Calculated properties

1. monoclinic Ag2CdSSe3Sn (space group #8): r2SCAN+rVV10 cell volume per atom 26.6 Å³/atom
2. 4H-silicon carbide (space group #186), migration of the Ge interstitial, 2+ charge state: HSE06 ΔEm for migration in the (0 0 1) plane 2.13 eV
3. CuPt-ordered AlAs2Ga: r2SCANh calculated minimum direct energy gap 1.86 eV, calculated band gap in the presence of spin-orbit coupling 1.75 eV, D_calc 4.51 g/cc, energy relative to competing phases 4 meV/atom
4. orthorhombic Cu2O5Sr2 (space group #55), -3% uniaxial strain parallel to [001]: r²SCAN longest O bond length in the first coordination shell 2.116 Å, average strain perpendicular to the loading direction 1.127 %
5. monoclinic CaMoO6Sr2 (space group #12): r²SCAN Vzz(Sr) -5.02 ×10²¹ V/m², quadrupole asymmetry parameter for strontium 0.63, abs(CQ) for Sr 37.0 MHz, highest nuclear quadrupole resonance frequency of strontium 5.96 MHz, Vzz(Ca) -1.41 ×10²¹ V/m², quadrupole asymmetry parameter for calcium 0.07
6. MgGa2Te2Se2 (space group P1): r2SCAN+rVV10 and r2SCAN longitudinal e_max 0.18 C/m², maximum longitudinal piezoelectric strain constant 3.3 pC/N, max. piezo charge constant d (shear mode) 6.5 pC/N, hydrostatic d coefficient magnitude 0.6 pC/N, longitudinal g_max 38.1 mV m/N, square of the maximum thickness-mode electromechanical coupling factor 0.5 %
7. cubic Ru2YZn20(100) surface (space group #227), YZn4 termination above 2 Zn: r²SCAN E_vac − EF 3.53 eV
8. Hf6CrSi2 (space group P-62m): r²SCAN average Bader volume per Hf atom 16.9 Å3, average Bader volume per Cr atom 21.0 Å3, average Bader volume per Si atom 24.5 Å3